With DFT-r2SCAN, we obtain for Y2CoCu [Amm2] a unit cell volume (Z = 2) of 167.9 Å³.
Calculations on NiHgPb4 [I422] with revTPSS yield a cell volume V of 294.5 Å³ and a number of formula units Z of 2.